Computed values

crystal  space group  method  result
La2C  Cmce, orthorhombic  r²SCAN+rVV10  nearest-neighbour bond length d(La–C) 2.58 Å
Rb6ScSe4  P6_3mc, hexagonal  r²SCAN+rVV10  nearest-neighbour bond length d(Sc–Se) 2.57 Å; nearest-neighbour bond length d(Rb–Se) 3.48 Å